Simulation summary

Within r2SCAN+U, FeSO4 (Pnma) (at 600 K) is found to have an a-axis κ$_{ph}$ within one 100 nm crystallite of 1.5 W/mK, a grain-interior phonon thermal conductivity parallel to b at 100 nm grain size of 1.4 W/mK and a c-axis lattice thermal conductivity of a single 100 nm grain of 1.3 W/mK.
triclinic MnPF (P$\bar{1}$) (calculated at 300 K) was studied in r²SCAN, where its a-axis κ$_{ph}$ within one 100 nm crystallite equals 4.2 W/mK, its grain-interior phonon thermal conductivity parallel to b at 100 nm grain size equals 2.6 W/mK and its c-axis lattice thermal conductivity of a single 100 nm grain equals 3.0 W/mK.
Within r2SCAN+U, LaCr3(BO3)4 (R32) (at 600 K) is found to have an a-axis κ$_{ph}$ within one 100 nm crystallite of 3.7 W/mK, a grain-interior phonon thermal conductivity parallel to b at 100 nm grain size of 3.7 W/mK and a c-axis lattice thermal conductivity of a single 100 nm grain of 3.1 W/mK.
Within r2SCAN+rVV10, monoclinic Ba$_2$GaSbO (P2$_1$/m) (calculated at 600 K) is found to have an a-axis κ$_{ph}$ within one 100 nm crystallite of 0.86 W/mK, a grain-interior phonon thermal conductivity parallel to b at 100 nm grain size of 1.3 W/mK and a c-axis lattice thermal conductivity of a single 100 nm grain of 0.78 W/mK.
Within r2SCAN+U, monoclinic Y$_2$MnF$_8$ (C2/m) (calculated at 300 K) is found to have an a-axis κ$_{ph}$ within one 100 nm crystallite of 1.9 W/mK, a grain-interior phonon thermal conductivity parallel to b at 100 nm grain size of 3.4 W/mK and a c-axis lattice thermal conductivity of a single 100 nm grain of 2.2 W/mK.
tetragonal MnTaMoO$_6$ (P4$_2$nm) (calculated at 300 K) was studied in r2SCAN+U, where its a-axis κ$_{ph}$ within one 100 nm crystallite equals 3.8 W/mK, its grain-interior phonon thermal conductivity parallel to b at 100 nm grain size equals 3.8 W/mK and its c-axis lattice thermal conductivity of a single 100 nm grain equals 2.7 W/mK.
Within r²SCAN, BaSr3Zr4O12 (Pm) (at 300 K) is found to have an a-axis κ$_{ph}$ within one 100 nm crystallite of 2.3 W/mK, a grain-interior phonon thermal conductivity parallel to b at 100 nm grain size of 2.2 W/mK and a c-axis lattice thermal conductivity of a single 100 nm grain of 2.2 W/mK.
Within r²SCAN, triclinic PrB$_2$O$_4$Cl (P$\bar{1}$) (calculated at 600 K) is found to have an a-axis κ$_{ph}$ within one 100 nm crystallite of 5.0 W/mK, a grain-interior phonon thermal conductivity parallel to b at 100 nm grain size of 1.6 W/mK and a c-axis lattice thermal conductivity of a single 100 nm grain of 0.95 W/mK.
Within r2SCAN+rVV10, monoclinic SiSeS (P2$_1$/c) (calculated at 600 K) is found to have an a-axis κ$_{ph}$ within one 100 nm crystallite of 0.52 W/mK, a grain-interior phonon thermal conductivity parallel to b at 100 nm grain size of 1.3 W/mK and a c-axis lattice thermal conductivity of a single 100 nm grain of 2.3 W/mK.
carlfriesite (CaTe$_3$O$_8$) (calculated at 300 K) was studied in r²SCAN, where its a-axis κ$_{ph}$ within one 100 nm crystallite equals 2.9 W/mK, its grain-interior phonon thermal conductivity parallel to b at 100 nm grain size equals 1.9 W/mK and its c-axis lattice thermal conductivity of a single 100 nm grain equals 3.7 W/mK.
Tb(SeO3)Cl (Pnma) (at 300 K) was studied in r²SCAN, where its a-axis κ$_{ph}$ within one 100 nm crystallite equals 0.86 W/mK, its grain-interior phonon thermal conductivity parallel to b at 100 nm grain size equals 2.7 W/mK and its c-axis lattice thermal conductivity of a single 100 nm grain equals 1.4 W/mK.
Within r²SCAN, monoclinic La$_2$GaAlO$_6$ (C2/m) (calculated at 600 K) is found to have an a-axis κ$_{ph}$ within one 100 nm crystallite of 2.5 W/mK, a grain-interior phonon thermal conductivity parallel to b at 100 nm grain size of 2.9 W/mK and a c-axis lattice thermal conductivity of a single 100 nm grain of 2.9 W/mK.
Within r²SCAN, orthorhombic SrPtO$_3$ (Cmcm) (calculated at 600 K) is found to have an a-axis κ$_{ph}$ within one 100 nm crystallite of 17 W/mK, a grain-interior phonon thermal conductivity parallel to b at 100 nm grain size of 4.0 W/mK and a c-axis lattice thermal conductivity of a single 100 nm grain of 7.5 W/mK.
Within r2SCAN+rVV10, trigonal AlGeTe$_3$ (P$\bar{3}$1m) (calculated at 600 K) is found to have an a-axis κ$_{ph}$ within one 100 nm crystallite of 1.9 W/mK, a grain-interior phonon thermal conductivity parallel to b at 100 nm grain size of 1.9 W/mK and a c-axis lattice thermal conductivity of a single 100 nm grain of 0.34 W/mK.
CdBe2Se3 (Fdd2) (at 600 K) was studied in r²SCAN, where its a-axis κ$_{ph}$ within one 100 nm crystallite equals 1.9 W/mK, its grain-interior phonon thermal conductivity parallel to b at 100 nm grain size equals 1.6 W/mK and its c-axis lattice thermal conductivity of a single 100 nm grain equals 1.7 W/mK.
Within r²SCAN, Ba3(AsO4)2 (R-3m) (at 300 K) is found to have an a-axis κ$_{ph}$ within one 100 nm crystallite of 1.1 W/mK, a grain-interior phonon thermal conductivity parallel to b at 100 nm grain size of 1.1 W/mK and a c-axis lattice thermal conductivity of a single 100 nm grain of 1.4 W/mK.